First-principles data

Q: What does r2SCAN+rVV10 give for BaMn2F8 (space group P-1, no. 2)?
A: The unit cell volume is 158.7 Å³ and the number of atoms in the cell is 11.

Task: estimate the r2SCAN+rVV10 result for HfSiS4 (space group C2/m, no. 12).
Answer: unit cell volume (24 atoms) 544.3 Å³